Q: What does DFT (PBE) give for RbCu2TaSe4 [Ama2, #40]?
A: The volume of the unit cell (32 atoms) is 900.5 Å³ and the volume per atom is 28.14 Å³.